MnCrSnO6 (P42nm), (100) surface, ending in 2 O over O by r²SCAN+U -> occupied surface-state energy relative to the VBM 0.56 eV, direction-averaged surface stress (tensile positive) 1.3 N/m
CuAu3Te2 (R-3m), (0001)-oriented surface, terminated by half a layer of Cu over Te by r²SCAN+rVV10 -> occupied surface-state energy relative to the VBM 0.11 eV, direction-averaged surface stress (tensile positive) 0.3 N/m
BaMnSbF (P4/nmm), (100)-oriented surface, terminated by BaMnSbF over BaMnSbF by r²SCAN+rVV10 -> occupied surface-state energy relative to the VBM 0.22 eV, direction-averaged surface stress (tensile positive) -0.1 N/m
BaMg2Se3 (Immm), (010)-oriented surface, terminated by BaMg2Se3 over BaMg2Se3 by r²SCAN+rVV10 -> occupied surface-state energy relative to the VBM 0.19 eV, direction-averaged surface stress (tensile positive) 1.0 N/m
K2PdAs2 (Cmcm), (100)-oriented surface, terminated by As over K2Pd by r²SCAN+rVV10 -> occupied surface-state energy relative to the VBM 0.44 eV, lowest empty surface level below the bottom of the conduction band 0.25 eV, direction-averaged surface stress (tensile positive) 0.2 N/m
olivine iron(III) phosphate, (101)-oriented surface, terminated by 2 O over O by r²SCAN+U -> occupied surface-state energy relative to the VBM 0.47 eV, lowest empty surface level below the bottom of the conduction band 0.81 eV, direction-averaged surface stress (tensile positive) 0.3 N/m
AgVTeO5 (P21/c), (011)-oriented surface, terminated by AgO over Te and O by r2SCAN meta-GGA -> occupied surface-state energy relative to the VBM 0.20 eV, direction-averaged surface stress (tensile positive) 0.1 N/m
Pr3AsS5Cl2 (Cc), (010)-oriented surface, terminated by half a layer of S over 2 Cl, As, 3 Pr, half a layer of S and 3 S by r2SCAN meta-GGA (remark: 4f levels left out) -> occupied surface-state energy relative to the VBM 0.25 eV, lowest empty surface level below the bottom of the conduction band 0.27 eV, direction-averaged surface stress (tensile positive) 0.6 N/m
BaAl(BO3)F2 (P-62c), (10-10) surface, ending in half a plane of Ba over O by r2SCAN meta-GGA -> occupied surface-state energy relative to the VBM 1.08 eV, direction-averaged surface stress (tensile positive) 0.1 N/m
scheelite-type SrZnF4, (001)-oriented surface, terminated by 2 F over SrZn by r2SCAN meta-GGA -> occupied surface-state energy relative to the VBM 0.34 eV, direction-averaged surface stress (tensile positive) 0.4 N/m
monoclinic BaMo2TeO9, (100)-oriented surface, terminated by O (out of 3 O) over 2 O (out of 3 O) and Mo2O by r2SCAN meta-GGA -> occupied surface-state energy relative to the VBM 0.63 eV, direction-averaged surface stress (tensile positive) -0.3 N/m